At the DFT (r2SCAN) level, intermetallic Ba8Au2Zn (space group #1) shows a total spin moment M_spin with spin–orbit coupling (SOC) of 0.35 μB per formula unit.
At the DFT (r2SCAN) level, the lanthanum tin telluride La8Sn5Te (space group #82) shows a total spin moment M_spin with spin–orbit coupling (SOC) of 1.68 μB per formula unit.
At the DFT (r2SCAN) level, intermetallic Ti5Ga2Sn2 (space group #14) shows a total spin moment M_spin with spin–orbit coupling (SOC) of 1.82 μB per formula unit.
At the r2SCAN+rVV10 level, the yttrium ruthenium iodide Y7RuI12 (space group #148) shows a total spin moment M_spin with spin–orbit coupling (SOC) of 1.00 μB per formula unit.
At the DFT (r2SCAN) level, intermetallic Gd4IrCd (space group #216) shows a total spin moment M_spin with spin–orbit coupling (SOC) of 3.70 μB per formula unit.
At the DFT (r2SCAN) level, the barium titanium iridium oxide Ba4TiIr3O12 (space group #166) shows a total spin moment M_spin with spin–orbit coupling (SOC) of 0.69 μB per formula unit.
At the r2SCAN+rVV10 level, the calcium antimonide Ca5Sb2 (space group #15) shows a total spin moment M_spin with spin–orbit coupling (SOC) of 1.97 μB per formula unit.